DFT results

Crystal, Space group, Case, Theory, Result
monoclinic Pd8AgTe2 (palladium silver telluride), "C2/m, #12", -, r²SCAN, PDOS(E_F) of palladium 4d orbitals per eV per atom of Pd 0.38; PDOS(E_F) of silver 4d orbitals per eV per atom of Ag 0.11; PDOS(E_F) of tellurium 5s orbitals per eV per atom of Te 0.049; PDOS(E_F) of tellurium 5p orbitals per eV per atom of Te 0.53
orthorhombic Ba2MnPuSe5 (barium manganese plutonium selenide), "Cmc21, #36", -, r2SCAN+rVV10, atomic volume 29 Å³/atom
tetragonal TiWN2 (titanium tungsten nitride), "P4/mmm, #123", -, r²SCAN, unscreened Drude plasma energy 8.89 eV; minimum unscreened plasma energy over polarizations 8.32 eV; lowest-energy plasmon 16.81 eV; localized surface plasmon resonance quality factor −ε_1/ε_2 at 633 nm 3.4; total solar absorptance of an opaque surface 13 %; visible light transmission (VLT) through a 10 nm film 35 %
ZrVB4, P6/mmm, -, r²SCAN, electronic density of states at the Fermi level N(E_F) 0.30 per eV per atom
tetragonal Cu4ScTe4 (copper scandium telluride), "I-42m, #121", -, r²SCAN, interband part of Im ε(ω) at a photon energy of 3 eV 11; interband part of Im ε(ω) at a photon energy of 5 eV 8.7
C15H14Br2N2O3, P-1, -, r2SCAN+rVV10 shifted to the HSE06 gap, refractive index in the long-wavelength limit 1.86; high-frequency dielectric constant ε_∞ 3.46; 589 nm refractive index 1.96; double refraction at long wavelengths 0.603; refractive-index anisotropy at 589 nm 0.760; ν_d 10
monoclinic PtSnF6 (platinum tin fluoride), "C2/m, #12", -, r2SCAN+rVV10, formation energy relative to the convex hull 91 meV atom⁻¹; cohesive energy E_c 3.90 eV per atom; crystal density 6.27 g/cm^3; ΔE_f with SOC -2.034 eV per atom
triclinic BaLaF6 (barium lanthanum fluoride), "P-1, #2", -, r²SCAN, formation energy relative to the convex hull 65 meV atom⁻¹; cohesive energy E_c 5.18 eV per atom; crystal density 5.08 g/cm^3
Sc4CO2N, I4/mmm, -, r²SCAN, C-site V_zz -0.05 ×10²¹ V/m²; EFG asymmetry (C) 0.00; O-site V_zz -1.45 ×10²¹ V/m²; EFG asymmetry (O) 0.00; abs(C_Q) for O 0.895 MHz; max. NQR freq. (O) 0.268 MHz
monoclinic RbKTeSe4, "Cm, #8", -, r2SCAN+rVV10, atomic volume 31 Å³/atom
SrMg2Bi2, P-3m1, O on Bi's site, r2SCAN+rVV10 with HSE06 band edges, donor level (+1/0) above E_v 0.62 eV; donor level (+1/0) below E_c 0.50 eV; acceptor level (0/−1) above E_v 1.03 eV; acceptor level (0/−1) below E_c 0.09 eV
orthorhombic Pd3CuGe2 (palladium copper germanide), "Ibam, #72", -, r²SCAN, PDOS(E_F) of palladium 4d orbitals per eV per atom of Pd 0.34; PDOS(E_F) of copper 3d orbitals per eV per atom of Cu 0.16; PDOS(E_F) of germanium 4s orbitals per eV per atom of Ge 0.13; PDOS(E_F) of germanium 4p orbitals per eV per atom of Ge 0.59